monoclinic CaBiCoO5 (space group P21/c) by r2SCAN+U => energy above hull (E_hull) 113 meV atom⁻¹, density 5.30 g/cm³, energy of formation including the spin-orbit interaction -1.556 eV atom⁻¹
tetragonal CdBe4Te5 (space group I-4m2) by r2SCAN+rVV10 => energy above hull (E_hull) 34 meV atom⁻¹, cohesive energy (E_coh) 3.38 eV atom⁻¹, density 5.31 g/cm³, energy of formation including the spin-orbit interaction -0.428 eV atom⁻¹